Computed values

r2SCAN predicts that YAg3P in No. 99 has a unit cell volume of 98.69 Å³ and a number of atoms in the cell of 5.